Within r2SCAN, Rb$_{2}$As$_{3}$ (rubidium arsenide) in Fmmm is found to have a unit cell volume of 1432 Å³ and a number of atoms in the cell of 40.
CsTlRuBr$_{6}$ (cesium thallium ruthenium bromide) in P4/nmm was studied in PBEsol, where its volume of the unit cell equals 544.8 Å³ and its number of atoms in the cell equals 18.
Within HSE06, Zn$_{2}$MnTa$_{2}$O$_{8}$ (zinc manganese tantalum oxide) in C2/c is found to have a cell volume V of 603.2 Å³, a number of atoms in the cell of 52 and a volume per atom of 11.60 Å³.
Within PET-MAD-S 1.6 (machine-learned potential), BaGeF6 in Fm-3m is found to have a cell volume (32 atoms) of 681.3 Å³.
ZnGaAlSO$_{3}$ in P1 was studied in r2SCAN, where its unit cell volume equals 99.26 Å³ and its number of formula units Z equals 1.
Within PBEsol, intermetallic TiAu$_{3}$ in Pmmn is found to have a volume of the unit cell (8 atoms) of 131.6 Å³.
Ga2SbP in P-4m2 was studied in HSE06, where its unit cell volume (4 atoms) equals 97.64 Å³.
ZrTi$_{3}$C$_{2}$ (zirconium titanium carbide) in Pm was studied in N12, where its conventional cell volume equals 82.19 Å³ and its number of atoms in the cell equals 6.
Within r²SCAN+rVV10, ZrTi$_{2}$N$_{3}$I$_{3}$ in Pmmn is found to have a volume of the conventional unit cell (18 atoms) of 397.4 Å³.
Ni$_{4}$SiGe$_{3}$ in Pm was studied in PBEsol, where its cell volume V (8 atoms) equals 102.4 Å³.
LaAgO$_{2}$ (lanthanum silver oxide) in P6$_{3}$/mmc was studied in HISS, where its unit-cell volume equals 154.8 Å³ and its number of atoms in the cell equals 8.
Y11Pt4Al9 in Cmmm was studied in r2SCAN, where its cell volume V equals 1087 Å³ and its number of formula units Z equals 2.
CoPt2Ni in P2/m was studied in HSE06, where its unit-cell volume equals 54.86 Å³ and its number of atoms in the cell equals 4.
Within SevenNet-l3i5 (machine-learned potential), Ag$_{2}$PbHfSe$_{4}$ (silver lead hafnium selenide) in C2 is found to have a volume of the conventional unit cell (Z = 2) of 499.9 Å³.
AgGaS$_{2}$ (silver gallium sulfide) in R$\bar{3}$m was studied in r²SCAN+rVV10, where its unit-cell volume (hexagonal axes, 12 atoms) equals 241.0 Å³.
Sr$_{4}$N$_{2}$Se in Cmcm was studied in r2SCAN, where its unit cell volume (28 atoms) equals 674.8 Å³.
Within HSE06, LaBiFeAlO$_{6}$ in R3 (remark: not the ground state) is found to have a cell volume (hexagonal axes, 30 atoms) of 346.1 Å³.
Within rigid-ion Morse (force field), ZrO$_{2}$ (zirconium oxide) in C2/m is found to have a unit-cell volume of 361.5 Å³, a number of formula units Z of 8 and a volume per atom of 15.06 Å³.
Within PET-OMAD-S (machine-learned potential), TaNbRu$_{2}$Sb$_{2}$ (tantalum niobium ruthenium antimonide) in P$\bar{4}$m2 is found to have a unit cell volume of 114.8 Å³ and a number of atoms in the cell of 6.
Within PBEsol, ZrIn$_{3}$N$_{4}$ (zirconium indium nitride) in Pm$\bar{3}$m is found to have a volume of the conventional unit cell of 101.4 Å³ and a number of formula units Z of 1.
KSnP in P63mc was studied in r2SCAN, where its unit cell volume equals 179.3 Å³ and its number of formula units Z equals 2.
rock-salt ZnS in Fm$\bar{3}$m was studied in PBE, where its volume of the unit cell (Z = 4) equals 134.0 Å³.
Within sX-LDA, Cs$_{2}$TeCl$_{4}$I$_{2}$ in I4/m is found to have a volume of the unit cell (Z = 2) of 605.5 Å³.
Within r2SCAN, intermetallic BaAg$_{2}$Sn in R$\bar{3}$m is found to have a cell volume V (hexagonal axes) of 343.1 Å³, a number of atoms in the cell of 12 and a volume per atom of 28.59 Å³.